Ag₂MnV₂Se₆ (C2/m, no. 12) by DFT-r2SCAN => Fermi-level DOS projected onto Ag 4d orbitals (per eV per Ag atom) 0.006, Fermi-level DOS projected onto Mn 3d orbitals (per eV per Mn atom) 0.011, Fermi-level DOS projected onto V 3d orbitals (per eV per V atom) 0.32, Fermi-level DOS projected onto Se 4p orbitals (per eV per Se atom) 0.057
Tl₄UTe₅ (I4/m, no. 87) by r2SCAN+rVV10 => Fermi-level DOS projected onto Tl 6s orbitals (per eV per Tl atom) 0.19, Fermi-level DOS projected onto Tl 6p orbitals (per eV per Tl atom) 0.063, Fermi-level DOS projected onto U 6d orbitals (per eV per U atom) 0.29, Fermi-level DOS projected onto U 5f orbitals (per eV per U atom) 1.17, Fermi-level DOS projected onto Te 5s orbitals (per eV per Te atom) 0.012, Fermi-level DOS projected onto Te 5p orbitals (per eV per Te atom) 0.37
KNa4Cu3Cl12 (Im-3) by DFT-r2SCAN => Fermi-level DOS projected onto Cu 3d orbitals (per eV per Cu atom) 1.31, Fermi-level DOS projected onto Cl 3p orbitals (per eV per Cl atom) 0.87
SrMgAlSn₂ (I-4m2, no. 119) by DFT-r2SCAN => Fermi-level DOS projected onto Sr 4d orbitals (per eV per Sr atom) 0.25, Fermi-level DOS projected onto Al 3p orbitals (per eV per Al atom) 0.17, Fermi-level DOS projected onto Sn 5s orbitals (per eV per Sn atom) 0.063, Fermi-level DOS projected onto Sn 5p orbitals (per eV per Sn atom) 0.43
Zr2TaRh (P4/mmm) by DFT-r2SCAN => Fermi-level DOS projected onto Zr 4d orbitals (per eV per Zr atom) 0.66, Fermi-level DOS projected onto Ta 5d orbitals (per eV per Ta atom) 0.88, Fermi-level DOS projected onto Rh 4d orbitals (per eV per Rh atom) 0.40
Cu₂Au₈Zn₃ (Cmmm, no. 65) by DFT-r2SCAN => Fermi-level DOS projected onto Cu 3d orbitals (per eV per Cu atom) 0.10, Fermi-level DOS projected onto Au 5d orbitals (per eV per Au atom) 0.057, Fermi-level DOS projected onto Zn 3d orbitals (per eV per Zn atom) 0.005
Mg₃Pd₂In (P4/mmm, no. 123) by DFT-r2SCAN => Fermi-level DOS projected onto Pd 4d orbitals (per eV per Pd atom) 0.19, Fermi-level DOS projected onto In 5s orbitals (per eV per In atom) 0.079, Fermi-level DOS projected onto In 5p orbitals (per eV per In atom) 0.44
LaCuAg₂ (C2/c, no. 15) by DFT-r2SCAN => Fermi-level DOS projected onto La 5d orbitals (per eV per La atom) 1.25, Fermi-level DOS projected onto La 4f orbitals (per eV per La atom) 0.12, Fermi-level DOS projected onto Cu 3d orbitals (per eV per Cu atom) 0.11, Fermi-level DOS projected onto Ag 4d orbitals (per eV per Ag atom) 0.045
Ti₅Ta₄Nb₂ (P-1, no. 2) by DFT-r2SCAN => Fermi-level DOS projected onto Ti 3d orbitals (per eV per Ti atom) 1.38, Fermi-level DOS projected onto Ta 5d orbitals (per eV per Ta atom) 1.02, Fermi-level DOS projected onto Nb 4d orbitals (per eV per Nb atom) 1.08
Sr₂MgAg₁₆ (R3m, no. 160) by DFT-r2SCAN => Fermi-level DOS projected onto Sr 4d orbitals (per eV per Sr atom) 0.49, Fermi-level DOS projected onto Ag 4d orbitals (per eV per Ag atom) 0.041
YZnAl2 (Cmcm) by DFT-r2SCAN => Fermi-level DOS projected onto Y 4d orbitals (per eV per Y atom) 0.70, Fermi-level DOS projected onto Zn 3d orbitals (per eV per Zn atom) 0.012, Fermi-level DOS projected onto Al 3p orbitals (per eV per Al atom) 0.19
Ca₂IrPt₃Ge₄ (P-4m2, no. 115) by DFT-r2SCAN => Fermi-level DOS projected onto Ca 3d orbitals (per eV per Ca atom) 0.26, Fermi-level DOS projected onto Ir 5d orbitals (per eV per Ir atom) 0.34, Fermi-level DOS projected onto Pt 5d orbitals (per eV per Pt atom) 0.21, Fermi-level DOS projected onto Ge 4s orbitals (per eV per Ge atom) 0.048, Fermi-level DOS projected onto Ge 4p orbitals (per eV per Ge atom) 0.29
La2Ni15Al2 (R-3m) by DFT-r2SCAN => Fermi-level DOS projected onto La 5d orbitals (per eV per La atom) 0.38, Fermi-level DOS projected onto La 4f orbitals (per eV per La atom) 0.054, Fermi-level DOS projected onto Ni 3d orbitals (per eV per Ni atom) 0.88, Fermi-level DOS projected onto Al 3p orbitals (per eV per Al atom) 0.28
Sc5Mg4Zn (P4/mmm) by DFT-r2SCAN => Fermi-level DOS projected onto Sc 3d orbitals (per eV per Sc atom) 1.38, Fermi-level DOS projected onto Zn 3d orbitals (per eV per Zn atom) 0.024
MgPd₈Al₂ (Immm, no. 71) by DFT-r2SCAN => Fermi-level DOS projected onto Pd 4d orbitals (per eV per Pd atom) 0.24, Fermi-level DOS projected onto Al 3p orbitals (per eV per Al atom) 0.30
Mg₃TiPd₂ (Fd-3m, no. 227) by DFT-r2SCAN => Fermi-level DOS projected onto Ti 3d orbitals (per eV per Ti atom) 1.47, Fermi-level DOS projected onto Pd 4d orbitals (per eV per Pd atom) 0.17
K₃Pd₃As₂ (R-3m, no. 166) by r2SCAN+rVV10 => Fermi-level DOS projected onto Pd 4d orbitals (per eV per Pd atom) 0.36, Fermi-level DOS projected onto As 4s orbitals (per eV per As atom) 0.003, Fermi-level DOS projected onto As 4p orbitals (per eV per As atom) 0.83
LaRhPt4 (Cmmm) by DFT-r2SCAN => Fermi-level DOS projected onto La 5d orbitals (per eV per La atom) 0.14, Fermi-level DOS projected onto La 4f orbitals (per eV per La atom) 0.052, Fermi-level DOS projected onto Rh 4d orbitals (per eV per Rh atom) 0.82, Fermi-level DOS projected onto Pt 5d orbitals (per eV per Pt atom) 0.45
La3Al2Sn2 (Immm) by DFT-r2SCAN => Fermi-level DOS projected onto La 5d orbitals (per eV per La atom) 0.63, Fermi-level DOS projected onto La 4f orbitals (per eV per La atom) 0.049, Fermi-level DOS projected onto Al 3p orbitals (per eV per Al atom) 0.23, Fermi-level DOS projected onto Sn 5s orbitals (per eV per Sn atom) 0.008, Fermi-level DOS projected onto Sn 5p orbitals (per eV per Sn atom) 0.095
Sr₅AgAu₂ (I4/mcm, no. 140) by DFT-r2SCAN => Fermi-level DOS projected onto Sr 4d orbitals (per eV per Sr atom) 0.61, Fermi-level DOS projected onto Ag 4d orbitals (per eV per Ag atom) 0.029, Fermi-level DOS projected onto Au 5d orbitals (per eV per Au atom) 0.036
Li₂MgPd₄Al (R-3m, no. 166) by DFT-r2SCAN => Fermi-level DOS projected onto Pd 4d orbitals (per eV per Pd atom) 0.21, Fermi-level DOS projected onto Al 3p orbitals (per eV per Al atom) 0.58
BaLa₂ScO₅ (Immm, no. 71) by DFT-r2SCAN => Fermi-level DOS projected onto Ba 5d orbitals (per eV per Ba atom) 0.43, Fermi-level DOS projected onto La 5d orbitals (per eV per La atom) 0.28, Fermi-level DOS projected onto La 4f orbitals (per eV per La atom) 0.057, Fermi-level DOS projected onto Sc 3d orbitals (per eV per Sc atom) 0.049, Fermi-level DOS projected onto O 2p orbitals (per eV per O atom) 0.029
La₂ScMg (P4mm, no. 99) by DFT-r2SCAN => Fermi-level DOS projected onto La 5d orbitals (per eV per La atom) 0.97, Fermi-level DOS projected onto La 4f orbitals (per eV per La atom) 0.11, Fermi-level DOS projected onto Sc 3d orbitals (per eV per Sc atom) 1.07
YMg₂Pd₅ (I4/mmm, no. 139) by DFT-r2SCAN => Fermi-level DOS projected onto Y 4d orbitals (per eV per Y atom) 0.44, Fermi-level DOS projected onto Pd 4d orbitals (per eV per Pd atom) 0.11